Calculated properties

crystal  symmetry  functional  remark  result  expt.
KVPO4·H2O  #31  r2SCAN+U shifted to the HSE06 gap  -  index of refraction along a at a wavelength of 589 nm 1.65; refractive index for 589 nm light polarised parallel to the b-axis 1.64; real part of the refractive index for E ∥ c at 589 nm 1.67  -
Sc2Cr2Si2C  #12  DFT-r2SCAN  -  nearest-neighbour Cr–C distance 1.89 Å; minimum Si–Si interatomic distance 2.37 Å; nearest-neighbour Sc–C distance 2.40 Å  -
SrCu(TeO3)2  #15  DFT-r2SCAN  -  11 component of the elastic stiffness tensor in Voigt notation 60.2 GPa; 12 component of the elastic stiffness tensor in Voigt notation 23.9 GPa; 13 component of the elastic stiffness tensor in Voigt notation 38.4 GPa; 22 component of the elastic stiffness tensor in Voigt notation 97.4 GPa; 23 component of the elastic stiffness tensor in Voigt notation 51.3 GPa; 33 component of the elastic stiffness tensor in Voigt notation 84.1 GPa  -
L12 Ni3Ge  #221  DFT-r2SCAN  -  enthalpy of formation -0.26 eV/atom  formation enthalpy -117 kJ/mol
Cs2ScAlC4O12  P-1  DFT-HSE06  -  volumetric mass density 3.394 g/cm3; average nearest-neighbor distance 1.529 Å; lattice constant a 4.888 Å; b 7.324 Å; c 8.551 Å; average distance from the Sc site to its 6 nearest neighbors 2.087 Å  -
GaCrF6  #148  DFT-HSE06  -  high-frequency relative permittivity 2.35; n 1.53; birefringence δ 0.014; normal-incidence reflectivity from ε_∞ 0.044; α_e 6.87 Å³ per formula unit  -
Zr3Cu5  #123  DFT-r2SCAN  -  G 42.9 GPa; modulus of elasticity 116 GPa; Poisson's coefficient ν 0.35; volumetric mass density 7.78 g/cm3; incompressibility K 133 GPa; universal anisotropy index (5G_V/G_R + K_V/K_R − 6) 1.4  -
BaAu2AsSe4  #23  r2SCAN+rVV10  -  density of states at the Fermi level 0.43 per eV per atom  -
Ta2MoCo20B6  #225  DFT-r2SCAN  -  bulk modulus B_0 241 GPa  -
In3CrO6  #148  r2SCAN+U  -  atomic volume 12.2 Å³/atom  -
TaFeGe  P-62m  DFT-r2SCAN  metallic, and in good metals electrons carry most of the heat  B/G ratio 2.04; longitudinal sound velocity 5.14 km/s; transverse wave speed c_T 2.80 km/s; average elastic wave velocity v_m 3.12 km/s; Debye temp. 382 K; amorphous limit of the lattice thermal conductivity 1.0 W/m-K  -
Ba3In2GeSi  Imm2  DFT-r2SCAN  -  colour parameter L* 72; a* 0.00; b* coordinate in CIELAB colour space -3; C* 3  -